Gd2GeO5 in Pnma by r2SCAN shifted to the HSE06 gap -> threshold energy for direct absorption of 1 per micrometer 5.61 eV, calculated onset–gap separation (E<sub>onset</sub> − E<sub>gap</sub>) 0.47 eV, threshold energy for direct absorption of 10 per micrometer 6.15 eV, direct absorption coefficient at 589 nm 0.00 per μm, ideal PCE at 0.5 μm absorber thickness (direct transitions only) 0.0 %
monoclinic Na<sub>3</sub>PuI<sub>6</sub> in C2, monoclinic by r2SCAN+rVV10 shifted to the HSE06 gap -> threshold energy for direct absorption of 1 per micrometer 3.98 eV, calculated onset–gap separation (E<sub>onset</sub> − E<sub>gap</sub>) 1.02 eV, threshold energy for direct absorption of 10 per micrometer 5.23 eV, direct absorption coefficient at 589 nm 0.00 per μm, ideal PCE at 0.5 μm absorber thickness (direct transitions only) 0.5 %
Na3CmCl6 in R3 by r2SCAN+rVV10 shifted to the HSE06 gap -> threshold energy for direct absorption of 1 per micrometer 6.58 eV, calculated onset–gap separation (E<sub>onset</sub> − E<sub>gap</sub>) 0.34 eV, threshold energy for direct absorption of 10 per micrometer 6.64 eV, direct absorption coefficient at 589 nm 0.00 per μm, ideal PCE at 0.5 μm absorber thickness (direct transitions only) 0.0 %
NiCoGeO4 in P4122 by r2SCAN+U shifted to the HSE06 gap -> threshold energy for direct absorption of 1 per micrometer 4.45 eV, calculated onset–gap separation (E<sub>onset</sub> − E<sub>gap</sub>) 0.92 eV, threshold energy for direct absorption of 10 per micrometer 4.79 eV, direct absorption coefficient at 589 nm 0.00 per μm, ideal PCE at 0.5 μm absorber thickness (direct transitions only) 0.0 %
orthorhombic CuMg<sub>2</sub>F<sub>6</sub> in Cmce, orthorhombic by r2SCAN shifted to the HSE06 gap -> threshold energy for direct absorption of 1 per micrometer 7.35 eV, calculated onset–gap separation (E<sub>onset</sub> − E<sub>gap</sub>) 1.88 eV, threshold energy for direct absorption of 10 per micrometer 7.76 eV, direct absorption coefficient at 589 nm 0.00 per μm, ideal PCE at 0.5 μm absorber thickness (direct transitions only) 0.0 %
Rb2KInF6 in P21/c by r2SCAN shifted to the HSE06 gap -> threshold energy for direct absorption of 1 per micrometer 8.04 eV, calculated onset–gap separation (E<sub>onset</sub> − E<sub>gap</sub>) 0.38 eV, threshold energy for direct absorption of 10 per micrometer 8.44 eV, direct absorption coefficient at 589 nm 0.00 per μm, ideal PCE at 0.5 μm absorber thickness (direct transitions only) 0.0 %
monoclinic NaSr<sub>2</sub>InCl<sub>8</sub> in P2/m, monoclinic by r2SCAN+rVV10 shifted to the HSE06 gap -> threshold energy for direct absorption of 1 per micrometer 4.97 eV, calculated onset–gap separation (E<sub>onset</sub> − E<sub>gap</sub>) 0.13 eV, threshold energy for direct absorption of 10 per micrometer 5.40 eV, direct absorption coefficient at 589 nm 0.00 per μm, ideal PCE at 0.5 μm absorber thickness (direct transitions only) 0.0 %
KLaIn2Br6 in R3 by r2SCAN+rVV10 shifted to the HSE06 gap -> threshold energy for direct absorption of 1 per micrometer 4.19 eV, calculated onset–gap separation (E<sub>onset</sub> − E<sub>gap</sub>) 0.19 eV, threshold energy for direct absorption of 10 per micrometer 4.41 eV, direct absorption coefficient at 589 nm 0.00 per μm, ideal PCE at 0.5 μm absorber thickness (direct transitions only) 0.0 %
triclinic LuSc<sub>3</sub>(BO<sub>3</sub>)<sub>4</sub> in P-1, triclinic by r2SCAN shifted to the HSE06 gap -> threshold energy for direct absorption of 1 per micrometer 6.42 eV, calculated onset–gap separation (E<sub>onset</sub> − E<sub>gap</sub>) 0.12 eV, threshold energy for direct absorption of 10 per micrometer 6.92 eV, direct absorption coefficient at 589 nm 0.00 per μm, ideal PCE at 0.5 μm absorber thickness (direct transitions only) 0.0 %
triclinic C<sub>8</sub>H<sub>10</sub>Br<sub>2</sub>CdN<sub>6</sub>O<sub>2</sub> in P-1, triclinic by r2SCAN+rVV10 shifted to the HSE06 gap -> threshold energy for direct absorption of 1 per micrometer 4.60 eV, calculated onset–gap separation (E<sub>onset</sub> − E<sub>gap</sub>) 0.07 eV, threshold energy for direct absorption of 10 per micrometer 4.61 eV, direct absorption coefficient at 589 nm 0.00 per μm, ideal PCE at 0.5 μm absorber thickness (direct transitions only) 0.0 %
orthorhombic Tl<sub>2</sub>CdBr<sub>2</sub>Cl<sub>2</sub> in Ama2, orthorhombic by r2SCAN shifted to the HSE06 gap + spin-orbit coupling -> threshold energy for direct absorption of 1 per micrometer 3.72 eV, calculated onset–gap separation (E<sub>onset</sub> − E<sub>gap</sub>) 0.42 eV, threshold energy for direct absorption of 10 per micrometer 4.17 eV, direct absorption coefficient at 589 nm 0.00 per μm, ideal PCE at 0.5 μm absorber thickness (direct transitions only) 0.9 %
C12H12BIN8Pb in P-1 by r2SCAN+rVV10 shifted to the HSE06 gap -> threshold energy for direct absorption of 1 per micrometer 4.65 eV, calculated onset–gap separation (E<sub>onset</sub> − E<sub>gap</sub>) 0.13 eV, threshold energy for direct absorption of 10 per micrometer 4.89 eV, direct absorption coefficient at 589 nm 0.00 per μm, ideal PCE at 0.5 μm absorber thickness (direct transitions only) 0.0 %
monoclinic ordered AlTeI<sub>0.5</sub>Br<sub>0.5</sub> in Cm, monoclinic by r2SCAN+rVV10 shifted to the HSE06 gap -> threshold energy for direct absorption of 1 per micrometer 3.36 eV, calculated onset–gap separation (E<sub>onset</sub> − E<sub>gap</sub>) 0.74 eV, threshold energy for direct absorption of 10 per micrometer 4.02 eV, direct absorption coefficient at 589 nm 0.00 per μm, ideal PCE at 0.5 μm absorber thickness (direct transitions only) 2.9 %
orthorhombic Sr<sub>2</sub>BN<sub>2</sub>F in Pnma, orthorhombic by r2SCAN shifted to the HSE06 gap -> threshold energy for direct absorption of 1 per micrometer 4.59 eV, calculated onset–gap separation (E<sub>onset</sub> − E<sub>gap</sub>) 0.85 eV, threshold energy for direct absorption of 10 per micrometer 4.76 eV, direct absorption coefficient at 589 nm 0.00 per μm, ideal PCE at 0.5 μm absorber thickness (direct transitions only) 0.0 %
triclinic C<sub>22</sub>H<sub>22</sub>Cl<sub>2</sub>CuN<sub>2</sub>O<sub>8</sub>S<sub>2</sub> in P-1, triclinic by r2SCAN+rVV10 shifted to the HSE06 gap -> threshold energy for direct absorption of 1 per micrometer 3.73 eV, calculated onset–gap separation (E<sub>onset</sub> − E<sub>gap</sub>) 0.71 eV, threshold energy for direct absorption of 10 per micrometer 4.18 eV, direct absorption coefficient at 589 nm 0.00 per μm, ideal PCE at 0.5 μm absorber thickness (direct transitions only) 0.3 %
monoclinic RbP<sub>2</sub>IO<sub>8</sub> in C2/m, monoclinic by r2SCAN shifted to the HSE06 gap -> threshold energy for direct absorption of 1 per micrometer 3.95 eV, calculated onset–gap separation (E<sub>onset</sub> − E<sub>gap</sub>) 0.26 eV, threshold energy for direct absorption of 10 per micrometer 3.95 eV, direct absorption coefficient at 589 nm 0.00 per μm, ideal PCE at 0.5 μm absorber thickness (direct transitions only) 0.0 %
orthorhombic FrTbZnSe<sub>3</sub> in Cmcm, orthorhombic by r2SCAN+rVV10 shifted to the HSE06 gap (remark: 4f levels left out) -> threshold energy for direct absorption of 1 per micrometer 3.12 eV, calculated onset–gap separation (E<sub>onset</sub> − E<sub>gap</sub>) 0.14 eV, threshold energy for direct absorption of 10 per micrometer 3.65 eV, direct absorption coefficient at 589 nm 0.00 per μm, ideal PCE at 0.5 μm absorber thickness (direct transitions only) 3.2 %
C6H16GaNO in P21 by r2SCAN+rVV10 shifted to the HSE06 gap -> threshold energy for direct absorption of 1 per micrometer 6.34 eV, calculated onset–gap separation (E<sub>onset</sub> − E<sub>gap</sub>) 0.22 eV, threshold energy for direct absorption of 10 per micrometer 7.45 eV, direct absorption coefficient at 589 nm 0.00 per μm, ideal PCE at 0.5 μm absorber thickness (direct transitions only) 0.0 %
monoclinic C<sub>8</sub>H<sub>14</sub> in P2<sub>1</sub>/c, monoclinic by r2SCAN+rVV10 shifted to the HSE06 gap -> threshold energy for direct absorption of 1 per micrometer 6.02 eV, calculated onset–gap separation (E<sub>onset</sub> − E<sub>gap</sub>) 0.18 eV, threshold energy for direct absorption of 10 per micrometer 6.03 eV, direct absorption coefficient at 589 nm 0.00 per μm, ideal PCE at 0.5 μm absorber thickness (direct transitions only) 0.0 %
La3WO6(BO3) in P63 by r2SCAN shifted to the HSE06 gap -> threshold energy for direct absorption of 1 per micrometer 5.01 eV, calculated onset–gap separation (E<sub>onset</sub> − E<sub>gap</sub>) 0.15 eV, threshold energy for direct absorption of 10 per micrometer 5.18 eV, direct absorption coefficient at 589 nm 0.00 per μm, ideal PCE at 0.5 μm absorber thickness (direct transitions only) 0.0 %
Ba2HCl2F in P4/nmm by r2SCAN shifted to the HSE06 gap -> threshold energy for direct absorption of 1 per micrometer 5.15 eV, calculated onset–gap separation (E<sub>onset</sub> − E<sub>gap</sub>) 0.28 eV, threshold energy for direct absorption of 10 per micrometer 6.02 eV, direct absorption coefficient at 589 nm 0.00 per μm, ideal PCE at 0.5 μm absorber thickness (direct transitions only) 0.0 %
triclinic Sr<sub>2</sub>AgZnF<sub>8</sub> in P-1, triclinic by r2SCAN shifted to the HSE06 gap -> threshold energy for direct absorption of 1 per micrometer 3.74 eV, calculated onset–gap separation (E<sub>onset</sub> − E<sub>gap</sub>) 0.68 eV, threshold energy for direct absorption of 10 per micrometer 5.00 eV, direct absorption coefficient at 589 nm 0.00 per μm, ideal PCE at 0.5 μm absorber thickness (direct transitions only) 0.3 %
orthorhombic CaCrO(AsO<sub>4</sub>) in P2<sub>1</sub>2<sub>1</sub>2<sub>1</sub>, orthorhombic by r2SCAN+U shifted to the HSE06 gap -> threshold energy for direct absorption of 1 per micrometer 4.31 eV, calculated onset–gap separation (E<sub>onset</sub> − E<sub>gap</sub>) 0.67 eV, threshold energy for direct absorption of 10 per micrometer 5.32 eV, direct absorption coefficient at 589 nm 0.00 per μm, ideal PCE at 0.5 μm absorber thickness (direct transitions only) 0.1 %
Gd2(CN2)3 in R-3c by r2SCAN shifted to the HSE06 gap -> threshold energy for direct absorption of 1 per micrometer 5.30 eV, calculated onset–gap separation (E<sub>onset</sub> − E<sub>gap</sub>) 0.06 eV, threshold energy for direct absorption of 10 per micrometer 5.35 eV, direct absorption coefficient at 589 nm 0.00 per μm, ideal PCE at 0.5 μm absorber thickness (direct transitions only) 0.0 %
Ba2TiS4 in Pnma by r2SCAN+rVV10 shifted to the HSE06 gap -> threshold energy for direct absorption of 1 per micrometer 3.21 eV, calculated onset–gap separation (E<sub>onset</sub> − E<sub>gap</sub>) 0.25 eV, threshold energy for direct absorption of 10 per micrometer 3.38 eV, direct absorption coefficient at 589 nm 0.00 per μm, ideal PCE at 0.5 μm absorber thickness (direct transitions only) 2.7 %
monoclinic Cs<sub>2</sub>Pt(SeO<sub>3</sub>)<sub>2</sub> in C2/m, monoclinic by r2SCAN shifted to the HSE06 gap -> threshold energy for direct absorption of 1 per micrometer 3.82 eV, calculated onset–gap separation (E<sub>onset</sub> − E<sub>gap</sub>) 0.42 eV, threshold energy for direct absorption of 10 per micrometer 4.77 eV, direct absorption coefficient at 589 nm 0.00 per μm, ideal PCE at 0.5 μm absorber thickness (direct transitions only) 0.3 %
KFeCl4 in Pnna by r2SCAN+U+rVV10 shifted to the HSE06 gap -> threshold energy for direct absorption of 1 per micrometer 3.78 eV, calculated onset–gap separation (E<sub>onset</sub> − E<sub>gap</sub>) 0.02 eV, threshold energy for direct absorption of 10 per micrometer 3.86 eV, direct absorption coefficient at 589 nm 0.00 per μm, ideal PCE at 0.5 μm absorber thickness (direct transitions only) 0.3 %
orthorhombic Cu<sub>2</sub>ZnO<sub>3</sub> in Pmmn, orthorhombic by r2SCAN shifted to the HSE06 gap -> threshold energy for direct absorption of 1 per micrometer 3.68 eV, calculated onset–gap separation (E<sub>onset</sub> − E<sub>gap</sub>) 0.35 eV, threshold energy for direct absorption of 10 per micrometer 3.77 eV, direct absorption coefficient at 589 nm 0.00 per μm, ideal PCE at 0.5 μm absorber thickness (direct transitions only) 0.6 %
Fe9Ga7O24 in P1 by r2SCAN+U shifted to the HSE06 gap -> threshold energy for direct absorption of 1 per micrometer 3.65 eV, calculated onset–gap separation (E<sub>onset</sub> − E<sub>gap</sub>) 0.29 eV, threshold energy for direct absorption of 10 per micrometer 3.94 eV, direct absorption coefficient at 589 nm 0.00 per μm, ideal PCE at 0.5 μm absorber thickness (direct transitions only) 0.7 %
monoclinic Tl<sub>2</sub>CaTa<sub>2</sub>O<sub>7</sub> in C2/m, monoclinic by r2SCAN+rVV10 shifted to the HSE06 gap -> threshold energy for direct absorption of 1 per micrometer 3.95 eV, calculated onset–gap separation (E<sub>onset</sub> − E<sub>gap</sub>) 1.12 eV, threshold energy for direct absorption of 10 per micrometer 4.02 eV, direct absorption coefficient at 589 nm 0.00 per μm, ideal PCE at 0.5 μm absorber thickness (direct transitions only) 0.0 %
C15H10O2 in P-1 by r2SCAN+rVV10 shifted to the HSE06 gap -> threshold energy for direct absorption of 1 per micrometer 3.45 eV, calculated onset–gap separation (E<sub>onset</sub> − E<sub>gap</sub>) 0.04 eV, threshold energy for direct absorption of 10 per micrometer 3.45 eV, direct absorption coefficient at 589 nm 0.00 per μm, ideal PCE at 0.5 μm absorber thickness (direct transitions only) 1.5 %
rhombohedral Cs<sub>2</sub>Pb(SeO<sub>3</sub>)<sub>2</sub> in R-3m, rhombohedral by r2SCAN shifted to the HSE06 gap + spin-orbit coupling -> threshold energy for direct absorption of 1 per micrometer 4.47 eV, calculated onset–gap separation (E<sub>onset</sub> − E<sub>gap</sub>) 0.51 eV, threshold energy for direct absorption of 10 per micrometer 4.62 eV, direct absorption coefficient at 589 nm 0.00 per μm, ideal PCE at 0.5 μm absorber thickness (direct transitions only) 0.0 %